Simulation summary

crystal; space group; theory; remark; result
Na3AsS3 (sodium thioarsenite); P213; r2SCAN with HSE06 band edges; only lower bounds; "p-type pinning level above the valence band edge 0.16 eV; n-type pinning energy below the conduction band minimum 1.16 eV"
Sr3B6O11F2; P21; r2SCAN with HSE06 band edges; only lower bounds; "p-type pinning level above the valence band edge 1.60 eV; n-type pinning energy below the conduction band minimum 1.59 eV"
InAsS3; Pnma; r2SCAN+rVV10 with HSE06 band edges; -; "p-type pinning level above the valence band edge 0.63 eV; n-type pinning energy below the conduction band minimum -0.06 eV"
BaCuSi2P3; P21/m; r2SCAN with HSE06 band edges; -; "p-type pinning level above the valence band edge -0.26 eV; n-type pinning energy below the conduction band minimum 0.13 eV"
InAlAs2; R3m; r2SCAN+rVV10 with HSE06 band edges; -; "p-type pinning level above the valence band edge -0.48 eV; n-type pinning energy below the conduction band minimum -0.41 eV"
K2(OH)Br; P21/m; r2SCAN with HSE06 band edges; only lower bounds; "p-type pinning level above the valence band edge 1.57 eV; n-type pinning energy below the conduction band minimum -0.25 eV"
Ba3Sn2; P43212; r2SCAN with HSE06 band edges; -; "p-type pinning level above the valence band edge -0.33 eV; n-type pinning energy below the conduction band minimum -0.17 eV"
MgHg3S4; P-43m; r2SCAN+rVV10 with HSE06 band edges; -; "p-type pinning level above the valence band edge 0.27 eV; n-type pinning energy below the conduction band minimum -0.46 eV"
molybdenum(VI) oxide-II; -; r2SCAN+rVV10 with HSE06 band edges; -; p-type pinning level above the valence band edge 1.45 eV
BaMg2Bi2; P-3m1; r2SCAN+rVV10 with HSE06 band edges; -; "p-type pinning level above the valence band edge -0.15 eV; n-type pinning energy below the conduction band minimum -0.37 eV"